MnFe3Pd (space group I4mm)
functional: r²SCAN
remark: another spin order may be lower
magnetic moment: 12.56 μB/formula unit

Bi4Te5 (space group P21/m)
functional: r2SCAN+rVV10
total magnetic moment: 0.00 μB/formula unit

Lu3Mn4Ge4 (space group Immm)
functional: r²SCAN
total magnetic moment per formula unit: 0.00 μ_B

Na2N (space group I4/mmm)
functional: r2SCAN+rVV10
magnetic moment: 0.00 μB/formula unit

Sr2Ta3N6 (space group C2/m)
functional: GGA-PBE
magnetic moment: 0.00 μB/formula unit

antiperovskite Ca3TlN
functional: r²SCAN
magnetic moment per formula unit: 0.00 μB

SiI2 (space group P-3m1)
functional: r2SCAN+rVV10
total spin moment per formula unit: 0.00 μB

KLaCu2Sb2S6 (space group Pmn21)
functional: r²SCAN
total magnetic moment per formula unit: 0.00 μB

Ba2NiIrO6 (space group P3m1)
functional: r2SCAN+U
remark: the magnetic order is undecided
total magnetic moment per formula unit: 2.09 μ_B

Cu2Mn2Ga2Se5S (space group P1)
functional: r²SCAN
remark: not the ground state
net magnetic moment: 10.00 μB per formula unit

Mg2(OH)3Cl (space group R-3m)
functional: GGA-PBE
total spin moment per formula unit: 0.00 μB

Mg2AlNbO6 (space group R3)
functional: r²SCAN
magnetic moment: 0.00 μB per formula unit

HfZr2VO8 (space group I-42m)
functional: GGA-PBEsol
remark: another spin order may be lower
net magnetisation: 1.00 μB per formula unit

Ca3Mo2O9 (space group C2/c)
functional: HSE
net moment: 0.00 μB/formula unit

MgFe3AlZrO9 (space group P3c1)
functional: r²SCAN
total spin moment: 0.00 μB per formula unit

NbFe2Rh3 (space group P4/mmm)
functional: r²SCAN
remark: the magnetic order is undecided
total magnetic moment per formula unit: 5.63 μ_B

YbAg2 (space group I4/mmm)
functional: r²SCAN
total magnetic moment per formula unit: 0.00 μ_B

LiCaLuMg3N4 (space group Pc)
functional: r²SCAN
total magnetic moment per formula unit: 0.00 μ_B

YInTe2 (space group R-3m)
functional: r2SCANh
net moment: 0.00 μB/formula unit

ThCuPO (space group R-3m)
functional: r²SCAN
total magnetic moment per formula unit: 0.00 μ_B

TmTa3O6 (space group R32)
functional: r²SCAN
remark: 4f moments left out
magnetic moment per formula unit: 0.00 μB

TaTi3Co12 (space group Immm)
functional: GGA-PBEsol
remark: another spin order may be lower
total spin moment: 10.85 μB/formula unit

Sc3CoZn2 (space group P4/mmm)
functional: WC
magnetic moment: 0.34 μB/formula unit

Cs2MgH4 (space group I4/mmm)
functional: r²SCAN
total magnetic moment per formula unit: 0.00 μB